DFT results

According to r2SCAN meta-GGA, Cu2OF2 (Fddd) has a bulk modulus divided by modulus of rigidity of 2.63, a compressional wave velocity of 3.76 km/s, a transverse elastic wave velocity v_t of 1.89 km/s, an average sound velocity of 2.12 km/s, a Debye temperature T_D of 258 K and a minimum lattice thermal conductivity of 0.70 W/(m·K).
At the r2SCAN meta-GGA level, VCrAs4 (#8) shows a net magnetic moment μ of 0.00 μB per atom.
At the r2SCAN meta-GGA level, Pd4CuZn5 (#123) shows a palladium 4d density of states at the Fermi energy per eV per palladium atom of 0.13, a copper 3d density of states at the Fermi energy per eV per copper atom of 0.066 and a zinc 3d density of states at the Fermi energy per eV per zinc atom of 0.006.
According to r2SCAN meta-GGA, Mg3Zn2O5 (#166) (at 4 GPa) has a dilatation ΔV/V of -2.114 %.
According to rVV10, LiGaSSe (#8) has a Li-site bond length averaged over the 4 nearest neighbours of 2.531 angstrom.
At the optB88-vdW level, Pt2Se3Te (#10) shows a density of electronic states g(E) within roughly 0.4 eV on either side of the Fermi level of 0.305 states/eV per atom.
According to GW (G0W0 from r2SCAN), Mg2NiO3 (#71) has a computed energy gap of 5.12 eV.
According to GGA-PBEsol, AlAg3 (#221) has a C44 of 58.46 GPa and a Poisson's ratio ν_H in the Hill approximation of 0.371.
According to r2SCAN+rVV10, CsAuPuSe3 (#63) has an absolute local spin moment on Pu including SOC of 4.09 μB.
At the r2SCAN meta-GGA level, K3Cl2Br (#164) shows a ΔE_f of -2.17 eV per atom.
At the HSE06 + SOC level, p-type carriers in CaZn2N2 (#164) shows a max. power factor/τ (T = 300 K) of 11 ×10¹⁰ W/(m K² s), a max. power factor/τ (T = 600 K) of 35 ×10¹⁰ W/(m K² s) and a max. power factor/τ (T = 900 K) of 64 ×10¹⁰ W/(m K² s).
According to r2SCAN meta-GGA, chalcopyrite CuBS2 (at 600 K) has a lattice contribution to the thermal conductivity parallel to a of 4.9 W/(m·K), a b-direction phonon thermal conductivity k_ph of 4.9 W/(m·K) and a phonon thermal conductivity parallel to c of 5.6 W/(m·K).
According to r2SCAN meta-GGA, Zn3AsCl2I (#6) has a lowest Γ-point phonon frequency excluding acoustic modes (imaginary reported as negative) of 43.43 cm⁻¹, an ε_∞ (isotropic average) of 4.680 and a long-wavelength index of refraction (isotropic average) of 2.163.
At the r2SCAN meta-GGA level, TiFeCoGe (F-43m) shows a per-atom electron population of the occupied Ti(3d) states of 3.0, an occupied Ti 3d band centre relative to E_F of -2.58 eV, a per-atom electron population of the occupied Fe(3d) states of 7.0, an occupied Fe 3d band centre relative to E_F of -1.95 eV, a per-atom electron population of the occupied Co(3d) states of 7.9 and an occupied Co 3d band centre relative to E_F of -2.46 eV.
According to r2SCAN+rVV10, C12H14CoF2N2O8 (#12) has a magnetization of 0.098 T.
According to r2SCAN+rVV10, Cu(H2PO2)2 (Pbca) has a Cu-site V_zz of -14.1 ×10²¹ V/m², a copper electric field gradient (EFG) asymmetry parameter of 0.05, a Cu quadrupolar coupling magnitude of 74.9 MHz, a highest Cu NQR frequency of 37.5 MHz, a P-site V_zz of -2.06 ×10²¹ V/m² and a phosphorus electric field gradient (EFG) asymmetry parameter of 0.69.
At the r2SCAN meta-GGA level, Li7P3S11 (P-1) shows an elastic stiffness C11 of 36.6 GPa, an elastic stiffness C12 of 18.5 GPa, an elastic stiffness C13 of 19.4 GPa, an elastic stiffness C22 of 30.1 GPa, an elastic stiffness C23 of 19.4 GPa and an elastic stiffness C33 of 50.8 GPa.
At the r2SCAN meta-GGA level, Th2FeAl4Ge2 (#139) shows a lowest formation energy of an A_B + B_A antisite defect pair of 1.04 eV.
At the mBEEF level, VMoNi4 (#47) (1 + 1 superlattice) shows an average volume per atom of 11.5 A^3/atom.
According to r2SCAN meta-GGA, Sc5Ta2B13 (#63) has a density of 6.07 g cm⁻³, a decomposition energy ΔE_d (compound minus competing phases) of 37 meV/atom, an atomisation energy per atom of 6.72 eV per atom and a DOS(E_F) of 0.23 per eV per atom.
At the r2SCAN meta-GGA level, MgHf2Pt2 (#127) shows a Mg-site V_zz of 1.41 ×10²¹ V/m², a magnesium electric field gradient (EFG) asymmetry parameter of 0.00, a Mg quadrupolar coupling magnitude of 6.79 MHz and a highest Mg NQR frequency of 2.04 MHz.
At the r2SCAN with HSE06 band edges level, a germanium antisite on the zinc site (Ge(Zn)) in kesterite Ag2ZnGeS4 (remark: further charges may be stable) shows a zero-phonon transition energy for electron capture by the q = +2 defect of 1.12 eV, a structural relaxation energy after a defect of charge +2 captures an electron of 0.53 eV, an average phonon energy ⟨ħω⟩ for electron trapping at a defect of charge +2 of 29 meV, a lower-bound estimate of the Huang–Rhys parameter S for electron trapping in charge state +2 of 18.5, a classical electron capture barrier ΔE_b (initial charge +2) of 0.16 eV and a PL peak position for radiative electron capture by the +2 charge state of 0.58 eV.
According to r2SCAN + SOC, Cu3NbTe3S (#160) (remark: The undoped crystal's own electrons and holes change the coefficient by 10 μV/K or more up to 10¹⁸ per cm³ at 900 K, and the second set's often at heavier doping and lower temperature too. Those values hang on the gap, and on giving electrons and holes the same relaxation time. r2SCAN usually makes a gap too narrow. HSE06 gives these bands a gap of 1.39 eV) has a S_undoped(600 K) of 322 μV/K and a S_undoped(900 K) of 236 μV/K.
At the HSE06 hybrid DFT level, Mn2InCr3Se8 (#166) shows a maximum local magnetic moment of 4.39 μB, a magnetization of 0.70 T and a magnetic energy difference ΔE = E_other − E_FM (lowest-energy other order) of 5 meV per magnetic atom.